First-principles data

## X2-Sc2SiO5 in C2/c, No. 15
r²SCAN, Reuss's bound at 300 K results
bulk modulus in the Reuss approximation at T = 300 K from the r2SCAN meta-GGA: 131.6 GPa

## Cd1 Mg4 S5 in Cmc2_1, No. 36
r²SCAN, Reuss's bound at 300 K results
bulk modulus in the Reuss approximation at T = 300 K from the r2SCAN meta-GGA: 58.3 GPa